Simulation summary

Task: estimate the HSE06 hybrid DFT result for Ba₅O₄ (barium oxide) [I4/m].
Answer: calculated band gap 0.00 eV

Task: estimate the MACE-MPA-0+D3(BJ) (machine-learned potential) result for AlSSi [R-3m] ((0001) in-plane biaxial strain of +1.5%).
Answer: energy relative to the unstrained cell 3.305 meV/atom and mean in-plane stress, positive in tension 1.714 GPa

Task: estimate the HISS result for TiCr₂S₆ (titanium chromium sulfide) [C2/m].
Answer: calculated band gap 0.00 eV

Q: What does r2SCAN meta-GGA give for Ca6Pt2N [P21/c]?
A: The states at Fermi level with spin-orbit coupling is 0.42 per eV per atom and the cohesive energy with spin-orbit coupling is 3.86 eV/atom.

Q: What does B1WC give for BaAgAuSe₂ (barium silver gold selenide) [Cmme]?
A: The calculated band gap is 1.56 eV.

Task: estimate the r2SCAN meta-GGA result for Sc₅Mg₄Zn₂ intermetallic [Pbam].
Answer: field gradient Vzz (Zn) 2.71 ×10²¹ V/m², field gradient's asymmetry (Zn) 0.56, quadrupole coupling size (Zn) 8.01 MHz and highest NQR line (Zn) 2.28 MHz

Task: estimate the DFT (PBEsol) result for cubic O₃SrV [Pm-3m] ([110], [001] shear strain component = +6.75%) (remark: doubtful: the k-mesh, or the interpolation on it, may be too coarse).
Answer: net magnetic moment 0.07 μB per atom

Q: What does r2SCAN meta-GGA give for As₂MgPd₇Te₂ [I4/mmm]?
A: The states at the Fermi level per eV per atom of its element (Pd 4d) is 0.22, the states at the Fermi level per eV per atom of its element (As 4s) is 0.038, the states at the Fermi level per eV per atom of its element (As 4p) is 0.54, the states at the Fermi level per eV per atom of its element (Te 5s) is 0.029 and the states at the Fermi level per eV per atom of its element (Te 5p) is 0.54.

Q: What does r2SCAN meta-GGA give for ScRu₃Au intermetallic [Pbcm]?
A: The formation energy is -0.23 eV per atom.

Task: estimate the r2SCAN+rVV10 result for Li₄Sc₃NpTe₈ (lithium scandium neptunium telluride) [R-3m].
Answer: other spins edge below the valence band top 0.64 eV and other spins edge above the conduction band bottom 0.11 eV

Task: estimate the r2SCAN+rVV10 with HSE06 band edges result for I-42d CdGeAs2(100) on P63/mmc MgMoN2(10-12).
Answer: valence offset (film less substrate) -0.18 eV and conduction offset (film less substrate) -1.00 eV

Q: What does r2SCAN with HSE06 band edges give for interstitial H in 2-MnP4 [P-1]?
A: The unpaired electrons (charge +1) is 0.00 and the unpaired electrons (charge 0) is 1.